Computed values

compound; space group; case; method; result
Sn₂HgCdSe₂; No. 49; superlattice with 1/1 periodicity; PBEsol; E_f -0.3 eV per atom
MoCaSrBaO₆; No. 216; -; r2SCAN; "number of 5p electrons per barium atom in filled states 5.9; DOS-weighted average of E − E_VBM over occupied Ba 5p states -10.74 eV; number of 4d electrons per molybdenum atom in filled states 3.3; DOS-weighted average of E − E_VBM over occupied Mo 4d states -4.05 eV; number of 2p electrons per oxygen atom in filled states 5.1; DOS-weighted average of E − E_VBM over occupied O 2p states -1.83 eV"
Cs2BeTe2; Ibam; -; r2SCAN+rVV10; "me* along c 0.57 m_e; b-axis electron effective mass 0.74 m_e; a-axis electron effective mass 0.84 m_e"
Ta₃CsSi₆N₁₂; No. 189; -; r2SCAN; E_f -1.2 eV per atom